Computed values

Calculations on HfS2Te2Zr (C2/m, No. 12) with r2SCAN+D3(BJ) yield a cell volume V of 315.9 Å³ and a number of atoms in the cell of 12.

With DFT-r2SCAN, we obtain for V3Ge2C2 (R-3m) a unit cell volume (hexagonal axes, 21 atoms) of 245.1 Å³.

With DFT-r2SCAN, we obtain for GaHfSe (P4/nmm) a unit-cell volume of 113.2 Å³, a number of atoms in the cell of 6 and a volume per atom of 18.86 Å³.

With DFT-HSE06, we obtain for CsCaBr3 (Cmcm) a unit cell volume (20 atoms) of 741.5 Å³ and a volume per atom of 37.07 Å³.

With r2SCAN+rVV10, we obtain for K2Cu2GeBr6 (C2/m) a unit cell volume (22 atoms) of 648.3 Å³.

With LAK, we obtain for MgRhZr2 (P4mm, No. 99) a unit cell volume (4 atoms) of 81.94 Å³ and a volume per atom of 20.48 Å³.

With DFT-r2SCAN, we obtain for cadmium metastannate (CdSnO3) (Cmcm, No. 63) a cell volume of 240.5 Å³ and a number of formula units Z of 4.

With DFT (LDA), we obtain for Zr3Ru (Pm-3n) a conventional cell volume of 149.2 Å³ and a number of formula units Z of 2.

With DFT-PBEsol, we obtain for GeMnTa (P-62m, No. 189) a unit cell volume of 125.9 Å³, a number of formula units Z of 3 and a volume per atom of 13.99 Å³.

Calculations on C7Hf2Ta5 (I4/mmm, No. 139) with DFT-PBE yield a cell volume of 323.5 Å³ and a number of atoms in the cell of 28.

With SevenNet-0 (machine-learned potential), we obtain for BaF6Re (R-3m, No. 166) a conventional cell volume (hexagonal axes) of 371.8 Å³ and a number of formula units Z of 3.

Calculations on BrCMgY (P-3m1, No. 164) with HSE06+D3 yield a volume of the unit cell (8 atoms) of 151.3 Å³ and a volume per atom of 18.91 Å³.